{"formula": "tetragonal FeAg", "sg": "P4/mmm", "xc": "EAM (force field)", "volume of the unit cell (Z = 1) [Å³]": 29.95}
{"formula": "monoclinic Pb5S4Se", "sg": "C2/m", "xc": "DFT (LDA)", "conventional cell volume (20 atoms) [Å³]": 511.7}
{"formula": "tetragonal Ta2NbPt", "sg": "P4/mmm", "xc": "DFT-HSE06", "volume of the unit cell (4 atoms) [Å³]": 68.03}
{"formula": "cubic MgNiS2", "sg": "Fd-3m", "xc": "DFT (LDA)", "volume of the unit cell (64 atoms) [Å³]": 933.1}